Calculated properties

KCa₂Ta₃O₁₀ in P4/mmm, tetragonal / r²SCAN shifted to the HSE06 gap / onset of direct absorption at 1 per μm: 4.88 eV / computed onset above band gap: 1.18 eV / onset of direct absorption at 10 per μm: 5.76 eV / direct absorption at 589 nm: 0.00 per μm / efficiency of an ideal solar cell 0.5 μm thick by direct absorption: 0.0 %
NaSrBO₃ in P2₁/c, monoclinic / r²SCAN shifted to the HSE06 gap / onset of direct absorption at 1 per μm: 6.45 eV / computed onset above band gap: 0.77 eV / onset of direct absorption at 10 per μm: 7.57 eV / direct absorption at 589 nm: 0.00 per μm / efficiency of an ideal solar cell 0.5 μm thick by direct absorption: 0.0 %
γ-MnO(OH) / r²SCAN+U shifted to the HSE06 gap / onset of direct absorption at 1 per μm: 3.34 eV / computed onset above band gap: 0.10 eV / onset of direct absorption at 10 per μm: 3.52 eV / direct absorption at 589 nm: 0.00 per μm / efficiency of an ideal solar cell 0.5 μm thick by direct absorption: 2.1 %
Cs₃Hg₂F₇ in I4/mmm, tetragonal / r²SCAN shifted to the HSE06 gap / onset of direct absorption at 1 per μm: 4.84 eV / computed onset above band gap: 1.75 eV / onset of direct absorption at 10 per μm: 5.15 eV / direct absorption at 589 nm: 0.00 per μm / efficiency of an ideal solar cell 0.5 μm thick by direct absorption: 0.0 %
AuGeF₆ in P-1, triclinic / r²SCAN+rVV10 shifted to the HSE06 gap / onset of direct absorption at 1 per μm: 3.22 eV / computed onset above band gap: 0.04 eV / onset of direct absorption at 10 per μm: 3.25 eV / direct absorption at 589 nm: 0.00 per μm / efficiency of an ideal solar cell 0.5 μm thick by direct absorption: 1.2 %
PbSiF₆ in R-3m, rhombohedral / r²SCAN shifted to the HSE06 gap / onset of direct absorption at 1 per μm: 7.93 eV / computed onset above band gap: 0.24 eV / onset of direct absorption at 10 per μm: 7.99 eV / direct absorption at 589 nm: 0.00 per μm / efficiency of an ideal solar cell 0.5 μm thick by direct absorption: 0.0 %
C₈H₁₄N₄O in P-1, triclinic / r²SCAN+rVV10 shifted to the HSE06 gap / onset of direct absorption at 1 per μm: 4.18 eV / computed onset above band gap: 0.06 eV / onset of direct absorption at 10 per μm: 4.30 eV / direct absorption at 589 nm: 0.00 per μm / efficiency of an ideal solar cell 0.5 μm thick by direct absorption: 0.0 %
PbAc₂MgO₆ in P2₁/c, monoclinic / r²SCAN shifted to the HSE06 gap / onset of direct absorption at 1 per μm: 3.86 eV / computed onset above band gap: 0.35 eV / onset of direct absorption at 10 per μm: 4.15 eV / direct absorption at 589 nm: 0.00 per μm / efficiency of an ideal solar cell 0.5 μm thick by direct absorption: 0.1 %
CaZrV₂O₈ in I-4m2, tetragonal / r²SCAN shifted to the HSE06 gap / onset of direct absorption at 1 per μm: 4.38 eV / computed onset above band gap: 0.40 eV / onset of direct absorption at 10 per μm: 4.90 eV / direct absorption at 589 nm: 0.00 per μm / efficiency of an ideal solar cell 0.5 μm thick by direct absorption: 0.0 %
Rb2PbP2O7 in C2/c / r²SCAN shifted to the HSE06 gap + SOC / onset of direct absorption at 1 per μm: 5.33 eV / computed onset above band gap: 0.17 eV / onset of direct absorption at 10 per μm: 5.39 eV / direct absorption at 589 nm: 0.00 per μm / efficiency of an ideal solar cell 0.5 μm thick by direct absorption: 0.0 %
Mg₇(HPO₄)₄(PO₄)₂ in P-1, triclinic / r²SCAN shifted to the HSE06 gap / onset of direct absorption at 1 per μm: 8.08 eV / computed onset above band gap: 0.85 eV / onset of direct absorption at 10 per μm: 9.10 eV / direct absorption at 589 nm: 0.00 per μm / efficiency of an ideal solar cell 0.5 μm thick by direct absorption: 0.0 %
Na₂UNbO₆ in P4mm, tetragonal / r²SCAN+U shifted to the HSE06 gap / onset of direct absorption at 1 per μm: 3.66 eV / computed onset above band gap: 0.07 eV / onset of direct absorption at 10 per μm: 5.18 eV / direct absorption at 589 nm: 0.00 per μm / efficiency of an ideal solar cell 0.5 μm thick by direct absorption: 0.3 %
RbYMo₂O₈ in P-3m1, trigonal / r²SCAN shifted to the HSE06 gap / onset of direct absorption at 1 per μm: 5.64 eV / computed onset above band gap: 0.09 eV / onset of direct absorption at 10 per μm: 5.78 eV / direct absorption at 589 nm: 0.00 per μm / efficiency of an ideal solar cell 0.5 μm thick by direct absorption: 0.0 %
PbDyAgCl₆ in P-31c, trigonal / r²SCAN+rVV10 shifted to the HSE06 gap (remark: 4f levels left out) / onset of direct absorption at 1 per μm: 4.52 eV / computed onset above band gap: 0.13 eV / onset of direct absorption at 10 per μm: 4.62 eV / direct absorption at 589 nm: 0.00 per μm / efficiency of an ideal solar cell 0.5 μm thick by direct absorption: 0.0 %
Ce3O4Br in Cmcm / r²SCAN+U shifted to the HSE06 gap / onset of direct absorption at 1 per μm: 3.22 eV / computed onset above band gap: 0.37 eV / onset of direct absorption at 10 per μm: 6.49 eV / direct absorption at 589 nm: 0.00 per μm / efficiency of an ideal solar cell 0.5 μm thick by direct absorption: 3.0 %
CsLiIn₂Br₈ in R32, rhombohedral / r²SCAN+rVV10 shifted to the HSE06 gap / onset of direct absorption at 1 per μm: 4.12 eV / computed onset above band gap: 0.18 eV / onset of direct absorption at 10 per μm: 4.45 eV / direct absorption at 589 nm: 0.00 per μm / efficiency of an ideal solar cell 0.5 μm thick by direct absorption: 0.0 %